| crystal | symmetry | case | theory | result |
|---|---|---|---|---|
| Ir3Si2 | P-3m1 | (0001) surface, ending in half a plane of Ir over Si | r²SCAN | surface formation energy 2.2 J m⁻² |
| MoReB₄(10-11) | #187 | - | r²SCAN | surface formation energy 3.5 J m⁻² |
| Zn₂SnGeN₄ | #31 | - | r²SCAN | electron effective mass 0.14 m_e |
| P213 CoSi(110) on C2/m CuAl(11-2) | - | - | r2SCAN+rVV10 | work of separation W_sep 3.08 J m⁻²; minimum interfacial distance 2.31 angstrom; work function of CoSi minus that of CuAl 0.690 eV |
| α-molybdenum trioxide | - | point defect Sb_Mo | HSE | transition level ε(3+/2+) measured from the VBM 0.59 eV; transition level ε(3+/2+) measured down from the CBM 2.96 eV |
| BeSiP2 | I-42d | - | QSGW with the vertex | fundamental gap from vertex-corrected quasiparticle self-consistent GW 2.16 eV; minimum vertical gap E_g,dir at the vertex-corrected QSGW level 2.16 eV |
| MnTeS₂ | #166 | -1% biaxial strain in the (0001) plane | CHGNet 0.3.0 (machine-learned potential) | atomic volume 19 Å³ per atom |
| LiBiPd₂O₄ | #129 | at 300 K | r²SCAN | κ-weighted median phonon group velocity for transport along the most conductive direction 1.6 km s⁻¹; median phonon scattering time for heat-carrying modes in the direction of best heat conduction 43 ps |